Simulation summary

1. AlSi8As in R3m: r²SCAN+rVV10 bulk modulus B<sub>0</sub> 93 GPa
2. B<sub>3</sub>N<sub>2</sub>P in I-4m2, #119: DFT (PBEsol) bulk modulus B<sub>0</sub> 274 GPa
3. Co<sub>3</sub>FeSc<sub>4</sub> in P4/mmm, #123: SevenNet-l3i5 (machine-learned potential) bulk modulus B<sub>0</sub> 116 GPa
4. CoW<sub>4</sub>Hf<sub>9</sub> in P6<sub>3</sub>/mmc, #194: DFT (r2SCAN) bulk modulus B<sub>0</sub> 154 GPa
5. PtNiCoCr in Pmmm, #47: PET-OMat-S (machine-learned potential) bulk modulus B<sub>0</sub> 158 GPa
6. PtNi<sub>2</sub>Fe<sub>6</sub> in C2/m, #12: DFT (r2SCAN) bulk modulus B<sub>0</sub> 191 GPa
7. W<sub>2</sub>AgYO<sub>8</sub> in P-1, #2: DFT (r2SCAN) bulk modulus B<sub>0</sub> 92 GPa
8. MgSiO<sub>3</sub> in R32, #155: PET-OMAD-S (machine-learned potential) bulk modulus B<sub>0</sub> 209 GPa [observed: MgSiO3 (enstatite, orthorhombic pyroxene): bulk modulus = 107.8 GPa (298 K, adiabatic, isotropic average)]